Computed values

Formula & Space group & System & Method & Result \\
\hline
monocalcium aluminate (CaAl2O4) & P2_1/m, monoclinic & for T = 600 K & DFT (r2SCAN) & lattice thermal conductivity (a) 11 W/(m K); lattice thermal conductivity (b) 7.8 W/(m K); lattice thermal conductivity (c) 5.8 W/(m K) \\
Ca2Zn12Al5 & R-3m, rhombohedral & - & DFT (r2SCAN) & reflectance (450 nm) 76 %; reflectance (550 nm) 75 %; reflectance (633 nm) 74 %; reflectance (650 nm) 74 % \\